Na₄In₄AsP₃ in #1
functional: PBEsol
volume of the conventional unit cell: 302.7 Å³
number of formula units Z: 1

Cd₅S₃Se₂ in #166
functional: r2SCAN
volume of the unit cell (hexagonal axes): 640.0 Å³
number of atoms in the cell: 30

paraelectric CDP
functional: MACE-MPA-0+D3(BJ) (machine-learned potential)
unit cell volume: 234.9 Å³
number of atoms in the cell: 16

CaHgBr2 in R-3m
functional: HSE06
cell volume V (hexagonal axes): 561.8 Å³
number of formula units Z: 3